We ran r2SCAN with HSE06 band edges on O vacancy in Y4GeO8 (space group Pnma) (site 4c at 0.12 0.25 0.78, in the growth that favours it most) (remark: further charges may be stable) and found that its defect formation energy at the valence band maximum (q = +2) is -3.25 eV, its defect formation energy at the valence band maximum (q = +1) is -0.07 eV and its defect formation energy at the valence band maximum (q = 0) is 3.95 eV.